Task: estimate the DFT-r2SCAN result for Ga3Ni2 in No. 164.
Answer: net moment 0.00 μB/formula unit

Q: What does DFT-HSE06 give for VCdCu2S2Se2 in No. 42 (remark: another spin order may be lower)?
A: The net moment is 1.00 μB/formula unit.